Simulation summary

With r²SCAN with the gap of HSE06, with independent particles, we obtain for cubic AuSr2Sb in Fm-3m a k (film, λ = 365 nm) of 2.29 and a Re(ñ) of the film at 365 nm of 1.69. Calculations on zinc-blende Ge0.5Si0.5 in F-43m with r²SCAN with the gap of HSE06, with independent particles yield a k (film, λ = 365 nm) of 1.80 and a Re(ñ) of the film at 365 nm of 5.02. With r²SCAN+U with the gap of HSE06, with independent particles, we obtain for monoclinic V2In2O7 in C2/m a k (film, λ = 365 nm) of 1.20 and a Re(ñ) of the film at 365 nm of 1.81.